First-principles data

Crystal	Space group	Functional	Result
MoB4	R-3m	r2SCAN+rVV10	unit cell volume (hexagonal axes, 15 atoms) 123.5 Å³
orthorhombic K3 Nb1 S4	Pnma	r2SCAN+rVV10	unit cell volume 916.8 Å³; number of formula units Z 4